Simulation summary

PbSbO2Cl (space group Cmcm)
functional: DFT-r2SCAN
first moment of the normalized lead partial phonon density of states: 72 cm⁻¹
first moment of the normalized antimony partial phonon density of states: 162 cm⁻¹
first moment of the normalized oxygen partial phonon density of states: 380 cm⁻¹
first moment of the normalized chlorine partial phonon density of states: 119 cm⁻¹

CaZn11 (space group I41/amd)
functional: DFT-r2SCAN
first moment of the normalized calcium partial phonon density of states: 155 cm⁻¹
first moment of the normalized zinc partial phonon density of states: 139 cm⁻¹

orthorhombic BiAsS3 (space group Pnma)
functional: r²SCAN+rVV10
first moment of the normalized bismuth partial phonon density of states: 73 cm⁻¹
first moment of the normalized arsenic partial phonon density of states: 134 cm⁻¹
first moment of the normalized sulfur partial phonon density of states: 209 cm⁻¹

tetragonal Sr2SnO4 (space group P4_2/ncm)
functional: DFT-r2SCAN
first moment of the normalized strontium partial phonon density of states: 137 cm⁻¹
first moment of the normalized tin partial phonon density of states: 226 cm⁻¹
first moment of the normalized oxygen partial phonon density of states: 375 cm⁻¹

orthorhombic CrO (space group Cccm)
functional: r²SCAN+U
first moment of the normalized chromium partial phonon density of states: 239 cm⁻¹
first moment of the normalized oxygen partial phonon density of states: 469 cm⁻¹

monoclinic MnTiVSe4 (space group Cm)
functional: DFT-r2SCAN
average phonon frequency ⟨ω⟩: 164 cm⁻¹
Debye temperature θ_D from the average phonon frequency: 315 K
largest phonon DOS gap: 0 cm⁻¹
ZPE: 30.6 meV atom⁻¹
c_v at 298 K: 0.351 J g⁻¹ K⁻¹

ZnAl2SeS3 (space group P1)
functional: DFT-r2SCAN
first moment of the normalized zinc partial phonon density of states: 144 cm⁻¹
first moment of the normalized aluminum partial phonon density of states: 329 cm⁻¹
first moment of the normalized selenium partial phonon density of states: 157 cm⁻¹
first moment of the normalized sulfur partial phonon density of states: 263 cm⁻¹

half-Heusler MgNiBi
functional: DFT-r2SCAN
first moment of the normalized magnesium partial phonon density of states: 214 cm⁻¹
first moment of the normalized nickel partial phonon density of states: 152 cm⁻¹
first moment of the normalized bismuth partial phonon density of states: 90 cm⁻¹

MnPtSbO6 (space group C2/c)
functional: r²SCAN+U
average phonon frequency ⟨ω⟩: 393 cm⁻¹
Debye temperature θ_D from the average phonon frequency: 753 K
largest phonon DOS gap: 79 cm⁻¹
ZPE: 73.0 meV atom⁻¹
c_v at 298 K: 0.350 J g⁻¹ K⁻¹

RbLiTeO3·2H2O (space group P1)
functional: DFT-r2SCAN
first moment of the normalized rubidium partial phonon density of states: 68 cm⁻¹
first moment of the normalized lithium partial phonon density of states: 428 cm⁻¹
first moment of the normalized hydrogen partial phonon density of states: 1677 cm⁻¹
first moment of the normalized tellurium partial phonon density of states: 169 cm⁻¹
first moment of the normalized oxygen partial phonon density of states: 379 cm⁻¹

monoclinic FeTi2O2(PO4)2 (space group P2_1/c)
functional: r²SCAN+U
first moment of the normalized iron partial phonon density of states: 205 cm⁻¹
first moment of the normalized titanium partial phonon density of states: 330 cm⁻¹
first moment of the normalized phosphorus partial phonon density of states: 647 cm⁻¹
first moment of the normalized oxygen partial phonon density of states: 495 cm⁻¹

orthorhombic K2YF5 (space group Pnma)
functional: DFT-r2SCAN
first moment of the normalized potassium partial phonon density of states: 138 cm⁻¹
first moment of the normalized yttrium partial phonon density of states: 201 cm⁻¹
first moment of the normalized fluorine partial phonon density of states: 253 cm⁻¹

cubic Ca2Rh (space group Fm-3m)
functional: DFT-r2SCAN
first moment of the normalized calcium partial phonon density of states: 142 cm⁻¹
first moment of the normalized rhodium partial phonon density of states: 89 cm⁻¹

hexagonal Nb4VS8 (space group P6_3/mmc)
functional: DFT-r2SCAN
first moment of the normalized niobium partial phonon density of states: 212 cm⁻¹
first moment of the normalized vanadium partial phonon density of states: 226 cm⁻¹
first moment of the normalized sulfur partial phonon density of states: 302 cm⁻¹

orthorhombic BaCu2S2
functional: DFT-r2SCAN
first moment of the normalized barium partial phonon density of states: 97 cm⁻¹
first moment of the normalized copper partial phonon density of states: 103 cm⁻¹
first moment of the normalized sulfur partial phonon density of states: 228 cm⁻¹

trigonal SrVTeO6 (space group P-31c)
functional: DFT-r2SCAN
first moment of the normalized strontium partial phonon density of states: 120 cm⁻¹
first moment of the normalized vanadium partial phonon density of states: 314 cm⁻¹
first moment of the normalized tellurium partial phonon density of states: 239 cm⁻¹
first moment of the normalized oxygen partial phonon density of states: 446 cm⁻¹

orthorhombic BaNiGe (space group Pnma)
functional: DFT-r2SCAN
first moment of the normalized barium partial phonon density of states: 73 cm⁻¹
first moment of the normalized nickel partial phonon density of states: 179 cm⁻¹
first moment of the normalized germanium partial phonon density of states: 151 cm⁻¹

NH4AlF4 (space group P42/mbc)
functional: r²SCAN+rVV10
first moment of the normalized nitrogen partial phonon density of states: 633 cm⁻¹
first moment of the normalized hydrogen partial phonon density of states: 1769 cm⁻¹
first moment of the normalized aluminum partial phonon density of states: 468 cm⁻¹
first moment of the normalized fluorine partial phonon density of states: 328 cm⁻¹

monoclinic LaCo3O6 (space group C2/m)
functional: r²SCAN+U
first moment of the normalized lanthanum partial phonon density of states: 121 cm⁻¹
first moment of the normalized cobalt partial phonon density of states: 353 cm⁻¹
first moment of the normalized oxygen partial phonon density of states: 507 cm⁻¹

hexagonal WSi2
functional: DFT-r2SCAN
first moment of the normalized tungsten partial phonon density of states: 166 cm⁻¹
first moment of the normalized silicon partial phonon density of states: 333 cm⁻¹

trigonal CuInSe2 (space group P3m1)
functional: r²SCAN+rVV10
first moment of the normalized copper partial phonon density of states: 114 cm⁻¹
first moment of the normalized indium partial phonon density of states: 118 cm⁻¹
first moment of the normalized selenium partial phonon density of states: 149 cm⁻¹

orthorhombic SnB4S7 (space group Pmn2_1)
functional: DFT-r2SCAN
first moment of the normalized tin partial phonon density of states: 87 cm⁻¹
first moment of the normalized boron partial phonon density of states: 590 cm⁻¹
first moment of the normalized sulfur partial phonon density of states: 309 cm⁻¹

orthorhombic VOBr (space group Pmmn)
functional: r²SCAN+U+rVV10
first moment of the normalized vanadium partial phonon density of states: 270 cm⁻¹
first moment of the normalized oxygen partial phonon density of states: 446 cm⁻¹
first moment of the normalized bromine partial phonon density of states: 122 cm⁻¹

hexagonal Ti2Sn (space group P6_3/mmc)
functional: DFT-r2SCAN
average phonon frequency ⟨ω⟩: 185 cm⁻¹
Debye temperature θ_D from the average phonon frequency: 355 K
largest phonon DOS gap: 0 cm⁻¹
ZPE: 34.4 meV atom⁻¹
c_v at 298 K: 0.324 J g⁻¹ K⁻¹

MgFeSn2O6 (space group P1)
functional: r²SCAN+U
first moment of the normalized magnesium partial phonon density of states: 304 cm⁻¹
first moment of the normalized iron partial phonon density of states: 196 cm⁻¹
first moment of the normalized tin partial phonon density of states: 212 cm⁻¹
first moment of the normalized oxygen partial phonon density of states: 449 cm⁻¹

ScWMoO6 (space group P-31c)
functional: r²SCAN+U
first moment of the normalized scandium partial phonon density of states: 282 cm⁻¹
first moment of the normalized tungsten partial phonon density of states: 190 cm⁻¹
first moment of the normalized molybdenum partial phonon density of states: 212 cm⁻¹
first moment of the normalized oxygen partial phonon density of states: 462 cm⁻¹

triclinic AgPdF6 (space group P-1)
functional: DFT-r2SCAN
first moment of the normalized silver partial phonon density of states: 144 cm⁻¹
first moment of the normalized palladium partial phonon density of states: 270 cm⁻¹
first moment of the normalized fluorine partial phonon density of states: 308 cm⁻¹

KSbB2O6 (space group Cc)
functional: DFT-r2SCAN
first moment of the normalized potassium partial phonon density of states: 123 cm⁻¹
first moment of the normalized antimony partial phonon density of states: 245 cm⁻¹
first moment of the normalized boron partial phonon density of states: 912 cm⁻¹
first moment of the normalized oxygen partial phonon density of states: 512 cm⁻¹

pyrochlore Eu2Sn2O7
functional: DFT-r2SCAN
first moment of the normalized europium partial phonon density of states: 131 cm⁻¹
first moment of the normalized tin partial phonon density of states: 217 cm⁻¹
first moment of the normalized oxygen partial phonon density of states: 423 cm⁻¹

TiAsTe (space group Immm)
functional: DFT-r2SCAN
average phonon frequency ⟨ω⟩: 175 cm⁻¹
Debye temperature θ_D from the average phonon frequency: 335 K
largest phonon DOS gap: 13 cm⁻¹
ZPE: 32.5 meV atom⁻¹
c_v at 298 K: 0.280 J g⁻¹ K⁻¹

tetragonal CaLa2S4 (space group I-42d)
functional: DFT-r2SCAN
first moment of the normalized calcium partial phonon density of states: 157 cm⁻¹
first moment of the normalized lanthanum partial phonon density of states: 111 cm⁻¹
first moment of the normalized sulfur partial phonon density of states: 210 cm⁻¹

Fe7Pt (space group Im-3m)
functional: DFT-r2SCAN
first moment of the normalized iron partial phonon density of states: 218 cm⁻¹
first moment of the normalized platinum partial phonon density of states: 140 cm⁻¹